DFT results

formula, symmetry, functional, result
SnPb2Se2Te, P3m1, LDA, cell volume V (Z = 1) 169.0 Å³
Ti (titanium), Fm3̄m, LDA, cell volume V (4 atoms) 64.23 Å³
Co₂CuAgO₄, P6̄m2, r2SCAN, cell volume V 82.61 Å³; number of formula units Z 1
AlGd₃O, P4̄m2, HSE12s, cell volume V 110.2 Å³; number of atoms in the cell 5; volume per atom 22.05 Å³
ZrCu₂SI₄, I4/m, r2SCAN+rVV10, cell volume V 467.4 Å³; number of atoms in the cell 16
SnOs₄Ti₂Ge, P4/mmm, r2SCAN, cell volume V 118.6 Å³; number of formula units Z 1
Mo4Fe, I4/m, PBEsol, cell volume V (Z = 2) 146.0 Å³
LuLi4Ag, P6/mmm, HSE06, cell volume V (6 atoms) 118.2 Å³
Au₂O₃I, R3̄m, PBEsol, "cell volume V (hexagonal axes, 36 atoms) 610.0 Å³; volume per atom 16.94 Å³"
Bi₂PbSnO₄Cl₂, Amm2, LAK, cell volume V 403.0 Å³; number of formula units Z 2
Ni₃Zr₃Sb₄, I4̄3d, r2SCAN, cell volume V (Z = 4) 751.8 Å³
Mn₂AcGeN, Cmcm, r2SCAN, cell volume V (Z = 4) 355.4 Å³